We ran r2SCAN+rVV10 on PtCu4 (I4/m) and found that its conventional cell volume is 121.7 Å³ and its number of atoms in the cell is 10.
When cubic SnF4 (I-43m, no. 217) is calculated with rev-vdW-DF2 (remark: doubtful: two programs disagree under rev-vdW-DF2), the conventional cell volume (10 atoms) is 138.6 Å³.
When hexagonal LuTe (P-6m2, no. 187) is calculated with hybrid DFT (HSE06), the conventional cell volume (2 atoms) is 55.65 Å³ and the volume per atom is 27.82 Å³.
We ran hybrid DFT (HSE06) on Ti3O3N2 (Cmcm) and found that its conventional cell volume is 362.2 Å³ and its number of atoms in the cell is 32.
When RbTiTe2 (R-3m) is calculated with r2SCAN+rVV10, the conventional cell volume (hexagonal axes, 12 atoms) is 374.6 Å³.
We ran DFT (PBE) on hexagonal Ti2NBr (P-6m2, no. 187) and found that its conventional cell volume (4 atoms) is 55.01 Å³ and its volume per atom is 13.75 Å³.
We ran PET-OMat-S (machine-learned potential) on monoclinic AlGa3In2As6 (Cm, no. 8) and found that its conventional cell volume (24 atoms) is 615.4 Å³.
When orthorhombic Cr3K2S4 (Fmmm, no. 69) is calculated with r2SCAN+rVV10, the conventional cell volume is 807.5 Å³ and the number of atoms in the cell is 36.